DFT results

ruthenium phosphide (RuP3) in P-1, #2, O_P, 2i, frac. coords. 0.18 0.05 0.94, growth conditions minimizing the defect's E_form
functional: r2SCAN with HSE06 band edges
remark: further charges may be stable
formation energy in the +1 charge state with the Fermi level at the valence band maximum: 0.98 eV
formation energy in the 0 charge state with the Fermi level at the valence band maximum: 2.27 eV

Tm2O3 on a 3C-SiC substrate
functional: r2SCAN with hybrid band edges
remark: a learned potential made the glass; this method failed its lab check; 4f levels left out
electron barrier from 3C-SiC into Tm2O3: 2.853 eV

intermetallic Ca2IrGa7 in P-4m2, #115
functional: DFT-r2SCAN
CIELAB lightness L*: 82
CIE 1976 a* coordinate: 0.00
CIE b*: -1
chroma (C*ab): 1

manganese zirconium oxide (MnZrO3) in R-3, #148, temperature: 300
functional: Boltzmann equation in r2SCAN+U
remark: without scattering by spins
r2SCAN+U BTE lattice thermal conductivity κ_lat at 300 K, averaged over x, y and z: 6.44 W/(m·K)
smallest principal value of the r2SCAN+U lattice thermal conductivity tensor at 300 K: 5.76 W/(m·K)
ratio of the largest to the smallest principal lattice thermal conductivity at 300 K in r2SCAN with a Hubbard U correction: 1.18